compound	space group	functional	result
InMgBi	P4/nmm	r2SCAN	cell volume (6 atoms) 172.2 Å³
Sr3Co3Cu5Cd4 intermetallic	P63mc	PBE	unit cell volume 593.4 Å³; number of atoms in the cell 30
Rh	-	SevenNet-0 (machine-learned potential)	cell volume 57.03 Å³; number of atoms in the cell 4; volume per atom 14.26 Å³
bcc K	-	AM05	volume of the conventional unit cell 148.0 Å³; number of atoms in the cell 2
GdVO4	I41/amd	vdW-DF2	cell volume 352.1 Å³; number of formula units Z 4
Mn2O3	Pbca	r2SCAN	unit cell volume (Z = 16) 832.0 Å³
B2AsP	P-4m2	HSE06	unit cell volume 50.16 Å³; number of atoms in the cell 4
galena (PbS)	-	RPBE	unit cell volume (Z = 4) 225.0 Å³
calcium indium chloride (CaInCl3)	R-3	r²SCAN+rVV10	unit cell volume (hexagonal axes) 936.6 Å³; number of atoms in the cell 30
Ni12GaTe20Br3	P-3m1	r²SCAN+rVV10	unit-cell volume 1728 Å³; number of atoms in the cell 72
V3ZrSi2Ge2	Pm	revPBE	unit-cell volume 124.3 Å³; number of atoms in the cell 8
dolomite CaMg(CO3)2	R-3	r2SCAN	volume of the conventional unit cell (hexagonal axes) 319.2 Å³; number of atoms in the cell 30; volume per atom 10.64 Å³
LiHfCu4	F-43m	PET-OMAD-S (machine-learned potential)	cell volume (24 atoms) 321.1 Å³; volume per atom 13.38 Å³
W4Mg4La5NaO24	Cm	HSE06	volume of the conventional unit cell 962.9 Å³; number of formula units Z 2; volume per atom 12.67 Å³
Ge2SbGaTe5	P3m1	LDA	conventional cell volume 237.3 Å³; number of formula units Z 1
SiTe	Cmc21	r²SCAN+D3(BJ)	volume of the unit cell (Z = 4) 229.2 Å³
zinc rhenium oxide (ZnReO3)	R-3	r²SCAN+rVV10	unit-cell volume (hexagonal axes) 306.3 Å³; number of atoms in the cell 30; volume per atom 10.21 Å³
yttrium rhenium platinum silicide (Y2RePt3Si4)	P-4m2	PET-MAD-S 1.6 (machine-learned potential)	unit cell volume (Z = 1) 170.7 Å³
RuCo2CuAl4	I4/mmm	r2SCAN	unit cell volume 194.9 Å³; number of formula units Z 2; volume per atom 12.18 Å³
Ti6Si2C	P-62m	r2SCAN	cell volume (9 atoms) 127.2 Å³
HfTa3Nb2Au2	I4mm	PET-OMat-S (machine-learned potential)	volume of the unit cell 296.0 Å³; number of formula units Z 2
lithium terbium nickel antimonide (LiTbNiSb2)	P4/nmm	r2SCAN	unit-cell volume (10 atoms) 211.9 Å³; volume per atom 21.19 Å³
Co2AsTe2	P63/mmc	r²SCAN+rVV10	cell volume V 189.4 Å³; number of atoms in the cell 10
Th2SbO2I	P4mm	MACE-MPA-0 (machine-learned potential)	unit-cell volume 129.9 Å³; number of formula units Z 1; volume per atom 21.65 Å³